{"compound": "PtBi₂ (platinum dibismuthide)", "space_group": "No. 225", "method": "DFT-PBEsol", "cell volume [Å³]": 309.4, "number of formula units Z": 4}
{"compound": "BaHfSb₂O₈", "space_group": "No. 12", "method": "r2SCAN+D3(BJ)-ATM", "volume of the unit cell (Z = 2) [Å³]": 402.0, "volume per atom [Å³]": 16.75}
{"compound": "TaV₆ intermetallic", "space_group": "No. 139", "method": "PET-MAD-S 1.6 (machine-learned potential)", "conventional cell volume [Å³]": 199.2, "number of atoms in the cell": 14, "volume per atom [Å³]": 14.23}
{"compound": "ZrRh intermetallic", "space_group": "No. 221", "method": "DFT (r2SCAN)", "volume of the unit cell [Å³]": 35.30, "number of formula units Z": 1, "volume per atom [Å³]": 17.65}
{"compound": "cadmium zinc telluride (CdZnTe₂)", "space_group": "No. 122", "method": "DFT (r2SCAN)", "unit cell volume [Å³]": 503.0, "number of atoms in the cell": 16, "volume per atom [Å³]": 31.44}
{"compound": "Rb₂HfAs₂S₆", "space_group": "No. 147", "method": "r2SCAN+rVV10", "cell volume [Å³]": 292.3, "number of atoms in the cell": 11, "volume per atom [Å³]": 26.57}
{"compound": "SrCaAgMg intermetallic", "space_group": "No. 11", "method": "DFT (r2SCAN)", "cell volume V (Z = 2) [Å³]": 256.6}
{"compound": "TaIrGe", "space_group": "F-43m", "method": "DFT-PBE", "conventional cell volume (12 atoms) [Å³]": 218.4, "volume per atom [Å³]": 18.20}
{"compound": "rocksalt indium monotelluride", "method": "DFT (r2SCAN)", "cell volume V (8 atoms) [Å³]": 241.9}
{"compound": "manganese niobium oxide (Mn₃NbO₈)", "space_group": "No. 9", "method": "r2SCAN+U", "cell volume (48 atoms) [Å³]": 538.1}
{"compound": "L21 Pd₂HfGa", "method": "DFT-PBEsol", "unit cell volume [Å³]": 254.7, "number of formula units Z": 4}
{"compound": "stannite Cu2CdSiTe4", "space_group": "I-42m", "method": "DFT (r2SCAN)", "cell volume V [Å³]": 447.5, "number of atoms in the cell": 16}
{"compound": "hafnium zirconium tantalum nitride (Hf₂ZrTaN₄)", "space_group": "No. 25", "method": "DFT-PBEsol", "unit-cell volume [Å³]": 89.74, "number of formula units Z": 1}
{"compound": "LiBaB₃S₆", "space_group": "No. 9", "method": "PBE+D3", "unit-cell volume [Å³]": 968.0, "number of atoms in the cell": 44, "volume per atom [Å³]": 22.00}
{"compound": "europium molybdenum boride (EuMoB₂)", "space_group": "No. 74", "method": "PBE+U", "unit-cell volume [Å³]": 265.3, "number of formula units Z": 4}
{"compound": "cadmium zinc selenide (CdZnSe₂)", "space_group": "No. 156", "method": "DFT (r2SCAN)", "volume of the conventional unit cell (4 atoms) [Å³]": 102.8}
{"compound": "Sr5Bi2OSe", "space_group": "P4/mmm", "method": "SevenNet-0 (machine-learned potential)", "volume of the conventional unit cell [Å³]": 293.1, "number of atoms in the cell": 9}
{"compound": "Ti2ReOs", "space_group": "Fm-3m", "method": "DFT (r2SCAN)", "unit cell volume [Å³]": 236.3, "number of atoms in the cell": 16}
{"compound": "rubidium palladium chromium fluoride (RbPdCrF₆)", "space_group": "No. 62", "method": "r2SCAN+U", "unit cell volume (36 atoms) [Å³]": 545.8}
{"compound": "strontium platinum zinc nitride (Sr₂PtZnN)", "space_group": "No. 123", "method": "DFT (r2SCAN)", "unit cell volume (5 atoms) [Å³]": 113.0, "volume per atom [Å³]": 22.59}
{"compound": "magnesium zinc oxide (MgZnO₂)", "space_group": "No. 31", "method": "DFT-PBE", "unit cell volume [Å³]": 98.21, "number of atoms in the cell": 8}
{"compound": "K₂I₃BrF₂", "space_group": "No. 107", "method": "HISS", "unit cell volume [Å³]": 518.8, "number of atoms in the cell": 16}
{"compound": "LaH₂I", "space_group": "No. 164", "method": "r2SCAN+rVV10", "volume of the conventional unit cell [Å³]": 166.1, "number of atoms in the cell": 8}
{"compound": "SnGeC₂Si₈", "space_group": "No. 8", "method": "PET-OMat-S (machine-learned potential)", "unit cell volume [Å³]": 424.6, "number of formula units Z": 2}
{"compound": "TiTaTc intermetallic", "space_group": "No. 107", "method": "DFT (r2SCAN)", "conventional cell volume [Å³]": 96.12, "number of formula units Z": 2}
{"compound": "Au₃Al intermetallic", "space_group": "No. 44", "method": "EAM (force field)", "remark": "doubtful: it relaxed to a cell whose proportions differ from the given one's by over 8%", "volume of the unit cell (Z = 2) [Å³]": 136.8, "volume per atom [Å³]": 17.10}
{"compound": "scandium titanium aluminum oxide (ScTiAl₂O₆)", "space_group": "No. 164", "method": "DFT-PBEsol", "volume of the conventional unit cell (10 atoms) [Å³]": 101.0}
{"compound": "barium manganese rhodium phosphide (BaMnRhP₂)", "space_group": "No. 119", "method": "DFT-PBEsol", "cell volume [Å³]": 185.1, "number of formula units Z": 2}
{"compound": "Au2(O2)F6", "space_group": "P-1", "method": "r2SCAN+rVV10", "conventional cell volume [Å³]": 836.4, "number of formula units Z": 6}
{"compound": "cobalt palladium arsenide (Co₂Pd₄As₃)", "space_group": "No. 38", "method": "DFT (r2SCAN)", "cell volume (18 atoms) [Å³]": 253.6}
{"compound": "WSi₂N₄", "space_group": "No. 194", "method": "r2SCAN+rVV10", "unit-cell volume [Å³]": 143.2, "number of formula units Z": 2, "volume per atom [Å³]": 10.23}
{"compound": "lanthanum yttrium vanadium oxide (LaYV₂O₈)", "space_group": "No. 119", "method": "r2SCAN+D3(BJ)", "cell volume V (24 atoms) [Å³]": 339.1}